{"compound": "Ca3NSn", "space_group": "Pm-3m", "method": "r2SCAN meta-GGA", "position of the reflectivity dip [nm]": 640, "reflectance at the dip [%]": 8}
{"compound": "CoNb2S6", "space_group": "P-1", "system": "for T = 300 K", "method": "r2SCAN+rVV10", "κph [W/(m K)]": 9.1, "isotopically pure lattice thermal conductivity [W/(m K)]": 9.2, "lattice contribution to the thermal conductivity with 100 nm grains [W/(m K)]": 6.4, "phononic thermal diffusivity [mm²/s]": 4.8, "volumetric heat capacity at constant volume [MJ/(m³ K)]": 1.91, "anharmonic phonon linewidth as a percentage of phonon frequency (weighted by heat capacity)": 0.97}